First-principles data

- rhombohedral B6BaPd12 (No. 166): DFT (r2SCAN) E_hull 64 meV per atom, E_coh 4.94 eV atom⁻¹, density of states at the Fermi level 0.34 per eV per atom, unrenormalised electronic heat capacity coefficient 15.2 mJ/(mol K²), ρ_calc 9.33 g/cc
- tetragonal FeNi12Pt3 (No. 123): DFT (r2SCAN) E_hull 12 meV per atom, E_coh 4.94 eV atom⁻¹, density of states at the Fermi level 1.11 per eV per atom, unrenormalised electronic heat capacity coefficient 41.9 mJ/(mol K²), ρ_calc 12 g/cc, energy of formation including the spin-orbit interaction -0.092 eV atom⁻¹
- tetragonal BiInMgSn (No. 99): r2SCAN+rVV10 E_hull 117 meV per atom, E_coh 2.64 eV atom⁻¹, density of states at the Fermi level 0.39 per eV per atom, unrenormalised electronic heat capacity coefficient 3.72 mJ/(mol K²), ρ_calc 7.33 g/cc, energy of formation including the spin-orbit interaction -0.014 eV atom⁻¹
- orthorhombic InLa12Ni5 (No. 71): DFT (r2SCAN) E_hull 0.0 meV per atom, E_coh 4.32 eV atom⁻¹, density of states at the Fermi level 0.89 per eV per atom, unrenormalised electronic heat capacity coefficient 37.6 mJ/(mol K²), ρ_calc 6.59 g/cc
- tetragonal CdHLaSn (No. 129): DFT (r2SCAN) E_hull 0.0 meV per atom, E_coh 3.30 eV atom⁻¹, density of states at the Fermi level 0.07 per eV per atom, unrenormalised electronic heat capacity coefficient 0.64 mJ/(mol K²), ρ_calc 7.27 g/cc, energy of formation including the spin-orbit interaction -0.652 eV atom⁻¹
- tetragonal Ag4HfZn5 (No. 123): DFT (r2SCAN) E_hull 46 meV per atom, E_coh 2.59 eV atom⁻¹, density of states at the Fermi level 0.33 per eV per atom, unrenormalised electronic heat capacity coefficient 7.8 mJ/(mol K²), ρ_calc 9.75 g/cc, energy of formation including the spin-orbit interaction -0.074 eV atom⁻¹
- hexagonal B6MoTa2 (No. 191): DFT (r2SCAN) E_hull 107 meV per atom, E_coh 7.07 eV atom⁻¹, density of states at the Fermi level 0.32 per eV per atom, unrenormalised electronic heat capacity coefficient 6.66 mJ/(mol K²), ρ_calc 10.7 g/cc, energy of formation including the spin-orbit interaction -0.547 eV atom⁻¹
- tetragonal Ag2ZnZr (No. 99): DFT (r2SCAN) E_hull 89 meV per atom, E_coh 3.31 eV atom⁻¹, density of states at the Fermi level 0.71 per eV per atom, unrenormalised electronic heat capacity coefficient 6.72 mJ/(mol K²), ρ_calc 8.69 g/cc
- cubic CoIn12La4 (No. 229): DFT (r2SCAN) E_hull 30 meV per atom, E_coh 3.43 eV atom⁻¹, density of states at the Fermi level 0.41 per eV per atom, unrenormalised electronic heat capacity coefficient 16.3 mJ/(mol K²), ρ_calc 7.62 g/cc
- Y2Ni4IrAs3 (P-4m2): DFT (r2SCAN) E_hull 113 meV per atom, E_coh 4.97 eV atom⁻¹, density of states at the Fermi level 0.77 per eV per atom, unrenormalised electronic heat capacity coefficient 18.2 mJ/(mol K²), ρ_calc 8.79 g/cc, energy of formation including the spin-orbit interaction -0.715 eV atom⁻¹
- orthorhombic AgCa2Ge3 (No. 69): DFT (r2SCAN) E_hull 1 meV per atom, E_coh 3.66 eV atom⁻¹, density of states at the Fermi level 0.17 per eV per atom, unrenormalised electronic heat capacity coefficient 2.34 mJ/(mol K²), ρ_calc 4.94 g/cc
- orthorhombic Cu6Ga6Sc (No. 71): DFT (r2SCAN) E_hull 0.0 meV per atom, E_coh 3.69 eV atom⁻¹, density of states at the Fermi level 0.23 per eV per atom, unrenormalised electronic heat capacity coefficient 7.2 mJ/(mol K²), ρ_calc 7.76 g/cc
- SrMg3Pt2 (C2/m): DFT (r2SCAN) E_hull 41 meV per atom, E_coh 3.78 eV atom⁻¹, density of states at the Fermi level 0.32 per eV per atom, unrenormalised electronic heat capacity coefficient 4.56 mJ/(mol K²), ρ_calc 6.86 g/cc, energy of formation including the spin-orbit interaction -0.700 eV atom⁻¹
- Ti4Mo3Zn (Pmmm): DFT (r2SCAN) E_hull 55 meV per atom, E_coh 4.75 eV atom⁻¹, density of states at the Fermi level 1.09 per eV per atom, unrenormalised electronic heat capacity coefficient 20.48 mJ/(mol K²), ρ_calc 7.23 g/cc
- hexagonal Ag9In13Sr4 (No. 187): DFT (r2SCAN) E_hull 21 meV per atom, E_coh 2.78 eV atom⁻¹, density of states at the Fermi level 0.42 per eV per atom, unrenormalised electronic heat capacity coefficient 25.7 mJ/(mol K²), ρ_calc 7.30 g/cc
- cubic Al4Co25 (No. 217): DFT (r2SCAN) E_hull 79 meV per atom, E_coh 4.64 eV atom⁻¹, density of states at the Fermi level 0.94 per eV per atom, unrenormalised electronic heat capacity coefficient 64.1 mJ/(mol K²), ρ_calc 8.10 g/cc
- monoclinic C3Fe3Sc2V4 (No. 15): DFT (r2SCAN) E_hull 16 meV per atom, E_coh 5.74 eV atom⁻¹, density of states at the Fermi level 0.54 per eV per atom, unrenormalised electronic heat capacity coefficient 15.2 mJ/(mol K²), ρ_calc 5.63 g/cc
- hexagonal Co2SbTe (No. 187): DFT (r2SCAN) E_hull 114 meV per atom, E_coh 3.59 eV atom⁻¹, density of states at the Fermi level 0.52 per eV per atom, unrenormalised electronic heat capacity coefficient 4.92 mJ/(mol K²), ρ_calc 8.34 g/cc, energy of formation including the spin-orbit interaction -0.015 eV atom⁻¹
- monoclinic P2PdSe3Y6 (No. 12): DFT (r2SCAN) E_hull 46 meV per atom, E_coh 5.41 eV atom⁻¹, density of states at the Fermi level 0.48 per eV per atom, unrenormalised electronic heat capacity coefficient 13.6 mJ/(mol K²), ρ_calc 5.47 g/cc
- tetragonal MoSi2Zr2 (No. 127): DFT (r2SCAN) E_hull 8 meV per atom, E_coh 6.11 eV atom⁻¹, density of states at the Fermi level 0.31 per eV per atom, unrenormalised electronic heat capacity coefficient 3.65 mJ/(mol K²), ρ_calc 6.49 g/cc
- monoclinic Cu3PdPt (No. 12): DFT (r2SCAN) E_hull 26 meV per atom, E_coh 4.42 eV atom⁻¹, density of states at the Fermi level 0.41 per eV per atom, unrenormalised electronic heat capacity coefficient 4.75 mJ/(mol K²), ρ_calc 12.55 g/cc, energy of formation including the spin-orbit interaction -0.117 eV atom⁻¹
- orthorhombic IrNiSc3 (No. 59): DFT (r2SCAN) E_hull 82 meV per atom, E_coh 5.40 eV atom⁻¹, density of states at the Fermi level 0.95 per eV per atom, unrenormalised electronic heat capacity coefficient 11.20 mJ/(mol K²), ρ_calc 6.96 g/cc, energy of formation including the spin-orbit interaction -0.625 eV atom⁻¹
- orthorhombic Ag2O5Sr3 (No. 71): DFT (r2SCAN) E_hull 5 meV per atom, E_coh 4.46 eV atom⁻¹, density of states at the Fermi level 0.20 per eV per atom, unrenormalised electronic heat capacity coefficient 4.7 mJ/(mol K²), ρ_calc 6.05 g/cc
- Ca2PdAg6 (C2/m): DFT (r2SCAN) E_hull 89 meV per atom, E_coh 3.03 eV atom⁻¹, density of states at the Fermi level 0.33 per eV per atom, unrenormalised electronic heat capacity coefficient 7.11 mJ/(mol K²), ρ_calc 7.65 g/cc